Calculated properties

[PBEsol+DMFT] HfTiSi in I4/mmm: Sommerfeld parameter γ = 8.313 mJ/(mol K²)
[PBEsol+DMFT] Mo2O3 in R-3c: Sommerfeld parameter γ = 1.220 mJ/(mol K²)
[PBEsol+DMFT] RuGe in P6/mmm: Sommerfeld parameter γ = 7.982 mJ/(mol K²)
[PBEsol+DMFT] ordered W0.25Mo0.75C in P-6m2: Sommerfeld parameter γ = 0.978 mJ/(mol K²)